Crystal; Space group; System; Theory; Remark; Result
Ba3MnTa2O9; P-3m1, no. 164; -; r²SCAN; -; energy of formation -3.16 eV/atom
RhGeTe; Pbca, no. 61; point defect Va_Rh; r2SCAN with HSE06 band edges; -; "transition level above valence band (+1/0) 0.38 eV; transition level below conduction band (+1/0) 0.28 eV"
MnCoAs2; Pmc21, no. 26; -; r²SCAN; metallic, and in good metals electrons carry most of the heat; "bulk over shear modulus 1.33; longitudinal sound speed 4.87 km/s; transverse sound speed 2.99 km/s; mean sound speed 3.30 km/s; Debye temperature 401 K; minimum lattice thermal conductivity 1.0 W/(m K)"
Y2AgAu3Zn4; P-4m2, no. 115; -; r²SCAN; -; states at the Fermi level 0.46 per eV per atom
SrMg2SbBi; P3m1; -; PET-OMAD-S (machine-learned potential); without LO-TO splitting; top optical phonon 227 cm-1
Ni2Sc2O7; Fd-3m, no. 227; point defect Ni_Sc, atomic chemical potentials pinned by the products of host decomposition; r2SCAN with HSE06 band edges; -; "formation energy with Fermi level at valence band top (charge +3) 1.38 eV; formation energy with Fermi level at valence band top (charge +1) 0.55 eV; formation energy with Fermi level at valence band top (charge 0) 1.25 eV; formation energy with Fermi level at valence band top (charge -1) 2.66 eV"
W2C (010) [Pbcn] on a SrCaSi (001) [Pnma] substrate; -; -; r2SCAN+rVV10; this method failed a lab check: work of separation; work of separation 2.40 J/m²
a-Al–Si–O (34.8 at.% Al, 4.3 at.% Si and 60.9 at.% O); -; -; r2SCAN+rVV10; "a learned potential made the glass; this method failed its lab check; its conductivities tend to be low"; Allen-Feldman thermal conductivity (600 K) 1.76 W/(m K)
Na2LiAsBr6; R3, no. 146; -; r2SCAN+rVV10; -; computed band gap 3.44 eV
SrPdSi; P63/mmc, no. 194; -; GGA-PBEsol; -; bulk modulus 72 GPa
Lu4Rh7Ge6; Im-3m, no. 229; -; r²SCAN; -; "field gradient Vzz (Lu) 30.1 ×10²¹ V/m²; field gradient's asymmetry (Lu) 0.00; quadrupole coupling size (Lu) 2544 MHz; highest NQR line (Lu) 545 MHz; field gradient Vzz (Ge) 2.16 ×10²¹ V/m²; field gradient's asymmetry (Ge) 0.00"
FeV2Se4; Cm, no. 8; at a temperature of 300 K; r²SCAN; -; "cubic forces at classical thermal displacements percent of harmonic 18; four phonon percent of heat carrying phonons scattering 7; tunnelling percent of conductivity 5"
YCu4Si3; P4/mmm; (102) surface; r²SCAN; -; work function 4.29 eV
tetragonal MoB; -; -; r2SCAN+SOC; -; density of states within about 0.2 eV of the Fermi level 0.313 states/eV per atom
C30H30Er2N2O16; P-1, no. 2; -; r2SCAN+rVV10; 4f levels left out; "energy above hull 147 meV/atom; density 2.17 g/cm³"
Cs2K2IrO6; C2/m; -; r²SCAN; -; "electrons per atom (filled shells, O 2p) 4.9; band centre from the valence band top (filled shells, O 2p) -2.47 eV"
Ca4TeS3; R3m; (11-23) surface; r2SCAN+rVV10; -; surface energy 0.60 J/m2
ThNi2Al3; P6/mmm, no. 191; -; r²SCAN; -; "absorption of a small sphere in water (400 to 700 nm) 16 μm²/μm³; absorption of a small sphere in water (700 to 1350 nm) 5.7 μm²/μm³"
SnN2Se2; C2/m, no. 12; -; r2SCAN+rVV10; -; "vibrational free energy (50 K) 48 meV/atom; vibrational free energy (100 K) 41 meV/atom; vibrational free energy (200 K) 14 meV/atom; vibrational free energy (298 K) -24 meV/atom; vibrational free energy (600 K) -182 meV/atom; vibrational free energy (1000 K) -447 meV/atom"
HfTi2Ni4Sb4; I-42m, no. 121; at a temperature of 300 K; r²SCAN; -; "cubic forces at classical thermal displacements percent of harmonic 14; four phonon percent of heat carrying phonons scattering 2; tunnelling percent of conductivity 1"
ilmenite-type MgGeO3; -; point defect Ge_Mg; r2SCAN with HSE06 band edges; further charges may be stable; "zero phonon line (hole capture at charge 0) 3.91 eV; relaxation energy (hole capture at charge 0) 1.16 eV; mean phonon energy (hole capture at charge 0) 68 meV; lower bound on the Huang Rhys factor (hole capture at charge 0) 16.9; emission peak if radiative (hole capture at charge 0) 2.76 eV"
ordered Cd0.5Zn0.5Te; P3m1, no. 156; -; PBEsol+D3(BJ); -; energy relative to the R3m structure 5.29 meV/atom
Ba3Si6O9N4; P3, no. 143; -; HSE; -; "electronic permittivity 3.04; refractive index 1.74; birefringence 0.021; reflectance below the gap 0.074; electronic polarisability 29.9 Å³ per formula unit"
SrAgSCl; P4/nmm, no. 129; [001] axis strained uniaxially by -1.2%; r2SCAN+D3(BJ)-ATM; -; "energy relative to the unstrained cell 0.414 meV/atom; uniaxial stress, positive in tension -0.484 GPa"
LaIrIn2 (001); Cmcm, no. 63; outermost layer In, subsurface LaIr; r²SCAN; -; tensile surface stress averaged over directions 1.1 N/m
Dy2O2(CN2); P-3m1, no. 164; at a temperature of 300 K; r²SCAN; -; "median free path (heat carriers) 30 nm; median speed (heat carriers) 2.7 km/s; median lifetime (heat carriers) 11 ps"
CsRb2MgCl5; Immm; -; r²SCAN; -; "lowest optical phonon at the zone centre (negative if imaginary) 46.80 cm⁻¹; mean electronic relative permittivity 2.439; long-wavelength refractive index (mean over directions) 1.562"
Sc5SiS4; I4/m, no. 87; -; isotropic Eliashberg theory in r2SCAN; -; superconducting temperature by isotropic Eliashberg theory in r2SCAN, with any correction for spin-orbit coupling 0.2 K
Fe5AlSi4; P4/mmm, no. 123; -; r²SCAN; -; "shear modulus 158 GPa; Young's modulus 393 GPa"
La2MgSnO6; R-3, no. 148; -; r²SCAN; -; density 6.66 g/cm³
Pu2Zn17; R-3m; -; r²SCAN; -; largest spin moment within a sphere 5.03 μB
Gd5Rh3; P63/mcm, no. 193; -; r²SCAN; -; "field gradient Vzz (Rh) -7.62 ×10²¹ V/m²; field gradient's asymmetry (Rh) 0.32"